Computed values

amorphous Si60K21Ca19 oxide | DFT (r2SCAN) (remark: a learned potential made the glass) | static relative permittivity 6.625
melt-quenched amorphous 79.5SiO₂–16.9P₂O₅–3.6Al₂O₃ (mol%) | DFT (r2SCAN) (remark: a learned potential made the glass) | static relative permittivity 4.04
amorphous Hf48Al36Si16 oxynitride with 11% N | DFT (r2SCAN) (remark: a learned potential made the glass) | static relative permittivity 13.639
melt-quenched amorphous 70SiO₂–15WO₃–15ZrO₂ (mol%) | DFT (r2SCAN) (remark: a learned potential made the glass) | static relative permittivity 6.579